Crystal; Space group; Functional; Remark; Result
Y2CoIr; Fm-3m, cubic; r2SCAN; -; "cell volume (16 atoms) 316.3 Å³; volume per atom 19.77 Å³"
La2Pd2PBiO2; P4mm, tetragonal; HSE06; -; "cell volume 157.1 Å³; number of formula units Z 1"
CN6O; Pnma, orthorhombic; rev-vdW-DF2; doubtful: the pseudopotential, basis or grid may have caused an error; cell volume (32 atoms) 423.8 Å³
NbMoS4; Pmn2_1, orthorhombic; PBEsol; -; "cell volume 209.1 Å³; number of formula units Z 2"
ZrRhCoAl; F-43m, cubic; HISS; not the ground state; "cell volume 240.9 Å³; number of atoms in the cell 16"
CSe2 (carbon diselenide); Pbcn, orthorhombic; MACE-MPA-0+D3(BJ) (machine-learned potential); doubtful: it relaxed to a cell whose proportions differ from the given one's by over 8%; "cell volume 342.6 Å³; number of atoms in the cell 12"
Ti6Sn2O; Fm-3m, cubic; SevenNet-l3i5 (machine-learned potential); -; "cell volume 582.7 Å³; number of formula units Z 4"
Sr3LaScN4; C2/c, monoclinic; r2SCAN; -; cell volume (Z = 8) 1399 Å³
K3TaSe4; I-43m, cubic; r2SCAN+rVV10; -; "cell volume 501.4 Å³; number of formula units Z 2"
TiOs2Sn; Fm-3m; LDA; -; "cell volume 242.8 Å³; number of formula units Z 4"
BaMg3In2; P6/mmm, hexagonal; r2SCAN; -; cell volume (6 atoms) 172.3 Å³
In2NCl; Pmn2_1, orthorhombic; SevenNet-l3i5+D3(BJ) (machine-learned potential); doubtful: it relaxed to a cell whose proportions differ from the given one's by over 8%; "cell volume 190.9 Å³; number of atoms in the cell 8; volume per atom 23.86 Å³"
Mg2SeI2; R-3m, rhombohedral; r2SCAN+D3(BJ); -; cell volume (hexagonal axes, Z = 3) 419.6 Å³
MoPt2Cu; Pmmm, orthorhombic; PBEsol; -; cell volume (4 atoms) 56.56 Å³
PtHg; P4/mmm, tetragonal; HSE06; -; cell volume (Z = 1) 35.06 Å³
Hf2VPt9; P4/mmm, tetragonal; r2SCAN; -; cell volume (Z = 1) 188.4 Å³
TiGe; F-43m, cubic; MACE-MPA-0 (machine-learned potential); -; "cell volume (8 atoms) 206.2 Å³; volume per atom 25.78 Å³"
BaZrO3 (barium zirconium oxide); I4/mcm, tetragonal; rigid-ion Morse (force field); doubtful; "cell volume (20 atoms) 295.6 Å³; volume per atom 14.78 Å³"
K3LuBr6; C2/m, monoclinic; PBEsol; -; "cell volume 715.8 Å³; number of formula units Z 2"
SrPtH3; C2/c, monoclinic; r2SCAN+rVV10; -; "cell volume (40 atoms) 510.4 Å³; volume per atom 12.76 Å³"
K2RuSbO6; R3, rhombohedral; r2SCAN; -; "cell volume (hexagonal axes, Z = 3) 450.3 Å³; volume per atom 15.01 Å³"
InAl3S4; P6_3mc, hexagonal; PBEsol+D3(BJ); -; cell volume (16 atoms) 342.9 Å³
Ta2NbV3; R-3m, rhombohedral; PET-OMAD-S (machine-learned potential); -; "cell volume (hexagonal axes) 277.8 Å³; number of formula units Z 3"
Hg4SSe3; P-4m2, tetragonal; PBEsol; -; "cell volume 223.5 Å³; number of formula units Z 1"
Zr2Ge; I4/mmm, tetragonal; PBEsol; -; "cell volume 233.0 Å³; number of atoms in the cell 12; volume per atom 19.42 Å³"
Mn3AgAs; P-4m2, tetragonal; PBEsol; -; cell volume (Z = 1) 92.48 Å³
YPtBi; F-43m; revPBE; -; cell volume (Z = 4) 311.2 Å³
Li2CuSn; F-43m, cubic; r2SCAN; -; cell volume (Z = 4) 245.0 Å³
TaReSi; P-62m, hexagonal; LDA; -; "cell volume 130.2 Å³; number of formula units Z 3"
alpha-Ga2O3; R-3c; MACE-MPA-0 (machine-learned potential); -; "cell volume (hexagonal axes) 298.8 Å³; number of formula units Z 6"
Ag; Im-3m; PBEsol; -; cell volume (2 atoms) 33.47 Å³
La2ZnO4; I4/mmm; r2SCAN+rVV10; -; cell volume (14 atoms) 191.5 Å³